First-principles data

* Ga4Ti3O12 (space group C2/m): r2SCAN meta-GGA total magnetic moment 0.00 μB/formula unit
* triclinic V2SiO6 (space group P1, triclinic): r2SCAN+U (remark: the magnetic order is undecided) magnetic moment 2.00 μB/formula unit
* tetragonal La3LuCu2O8 (space group P4mm, tetragonal): r2SCAN+U net magnetic moment 0.00 μB/formula unit
* hexagonal NaFe6Ge6 (space group P6/mmm, hexagonal): r2SCAN meta-GGA total magnetization 0.00 μB per formula unit
* SbOBr (space group Ama2): r2SCAN+D4 magnetic moment 0.00 μB/formula unit
* rhombohedral Rb2ThIrO6 (space group R3, rhombohedral): r2SCAN meta-GGA (remark: the magnetic order is undecided) magnetic moment 0.00 μB/formula unit
* monoclinic CaFeOSe (space group P2_1, monoclinic): WC magnetic moment 0.00 μB per formula unit
* β-FeB: GGA-PBE total magnetic moment 1.2 μB/formula unit
* monoclinic Pu2SiO5 (space group C2/c, monoclinic): r2SCAN+U net magnetic moment 0.00 μB/formula unit
* cubic Cu15Ge4 (space group I-43d, cubic): GGA-PBEsol total magnetic moment 0.00 μB per formula unit
* trigonal Be2GaPTe2 (space group P3m1, trigonal): r2SCAN meta-GGA total magnetization 0.00 μB per formula unit
* orthorhombic MnCo2Zn3 (space group Cmmm, orthorhombic): GGA-PBEsol (remark: another spin order may be lower) magnetic moment 5.26 μB/formula unit
* Li2HgSnTe4 (space group I-42m): r2SCAN meta-GGA total spin moment per formula unit 0.00 μB
* SrSn2P2 (space group R-3m): r2SCAN meta-GGA total magnetization 0.00 μB per formula unit
* tetragonal VGeO4 (space group I-4, tetragonal): HSE06 hybrid DFT magnetic moment per formula unit 1.00 μB
* tetragonal Sc5Mg2Co2Pd (space group P4/mbm, tetragonal): r2SCAN meta-GGA total spin moment per formula unit 0.00 μB